| Formula | Space group | Method | Result |
|---|---|---|---|
| intermetallic BaMg2Ag4Zn | R-3m | r²SCAN | mean atoms-in-molecules (AIM) basin volume for Ba 31.3 Å^3; mean atoms-in-molecules (AIM) basin volume for Mg 8.1 Å^3; mean atoms-in-molecules (AIM) basin volume for Ag 29.6 Å^3; mean atoms-in-molecules (AIM) basin volume for Zn 15.3 Å^3 |
| intermetallic Nb6RuPt | Pm-3 | r²SCAN | mean atoms-in-molecules (AIM) basin volume for Nb 15.3 Å^3; mean atoms-in-molecules (AIM) basin volume for Ru 21.8 Å^3; mean atoms-in-molecules (AIM) basin volume for Pt 23.4 Å^3 |
| BaMgAgAs2 (barium magnesium silver arsenide) | I-4m2 | r²SCAN | mean atoms-in-molecules (AIM) basin volume for Ba 27.5 Å^3; mean atoms-in-molecules (AIM) basin volume for Mg 6.6 Å^3; mean atoms-in-molecules (AIM) basin volume for Ag 23.1 Å^3; mean atoms-in-molecules (AIM) basin volume for As 32.6 Å^3 |
| NdGeBO5 | P21/c | r²SCAN | mean atoms-in-molecules (AIM) basin volume for Nd 16.2 Å^3; mean atoms-in-molecules (AIM) basin volume for Ge 7.3 Å^3; mean atoms-in-molecules (AIM) basin volume for B 1.2 Å^3; mean atoms-in-molecules (AIM) basin volume for O 14.1 Å^3 |
| K2Hg3V2O10H2 | C2/m | r²SCAN | mean atoms-in-molecules (AIM) basin volume for K 20.9 Å^3; mean atoms-in-molecules (AIM) basin volume for Hg 19.9 Å^3; mean atoms-in-molecules (AIM) basin volume for V 7.6 Å^3; mean atoms-in-molecules (AIM) basin volume for O 16.9 Å^3; mean atoms-in-molecules (AIM) basin volume for H 1.6 Å^3 |
| intermetallic Ti5Ga | P-62m | r²SCAN | mean atoms-in-molecules (AIM) basin volume for Ti 15.6 Å^3; mean atoms-in-molecules (AIM) basin volume for Ga 21.9 Å^3 |
| Ag2VF6 (silver vanadium fluoride) | P21/c | r2SCAN+U | mean atoms-in-molecules (AIM) basin volume for Ag 18.1 Å^3; mean atoms-in-molecules (AIM) basin volume for V 6.4 Å^3; mean atoms-in-molecules (AIM) basin volume for F 13.3 Å^3 |
| Sc3N2S | P63/mmc | r²SCAN | mean atoms-in-molecules (AIM) basin volume for Sc 9.4 Å^3; mean atoms-in-molecules (AIM) basin volume for N 14.9 Å^3; mean atoms-in-molecules (AIM) basin volume for S 21.9 Å^3 |